First-principles data

| formula | functional | remark | result |
|---|---|---|---|
| rhombohedral AgInO2(11-20) on a monoclinic Ba2Bi2O5(011) substrate | r²SCAN+rVV10 with HSE06 band edges | - | hole barrier from the film into the substrate 0.44 eV; electron barrier from the substrate into the film -0.67 eV |
| cubic InAs(110) on a tetragonal CdZnTe2(100) [zincblende (110)] substrate, coincidence cell 2 | r²SCAN+rVV10 with dielectric-dependent hybrid r²SCAN band edges | not checked against measurements | hole barrier from the film into the substrate 0.18 eV; electron barrier from the substrate into the film -1.34 eV |
| tetragonal CdSiAs2(110) on a tetragonal MgSiAs2(110) substrate | r²SCAN+rVV10 with dielectric-dependent hybrid r²SCAN band edges | not checked against measurements | hole barrier from the film into the substrate 0.46 eV; electron barrier from the substrate into the film 0.03 eV |
| tetragonal CuAlS2(103) on a tetragonal CuBSe2(103) substrate | HSE06 | not checked against measurements | hole barrier from the film into the substrate -0.86 eV; electron barrier from the substrate into the film -0.07 eV |
| trigonal HfS2(0001) on a tetragonal Ba4As2O(001) substrate | r²SCAN+rVV10 with HSE06 band edges | - | hole barrier from the film into the substrate -1.51 eV; electron barrier from the substrate into the film -0.80 eV |
| tetragonal Pb2ZrTiO6(100) [perovskite (110)] on a cubic LiZnN(110) substrate | r²SCAN+rVV10 with HSE06 band edges | - | hole barrier from the film into the substrate -1.65 eV |
| F-43m AlP(100) on I41/a SrMoO4(001) | r²SCAN+rVV10 with HSE06 band edges | - | hole barrier from the film into the substrate 3.92 eV; electron barrier from the substrate into the film 1.01 eV |
| I41/amd YVO4(100) on Fm-3m PbTe(110) | r²SCAN+rVV10 with HSE06 band edges | - | hole barrier from the film into the substrate -3.75 eV; electron barrier from the substrate into the film 0.320 eV |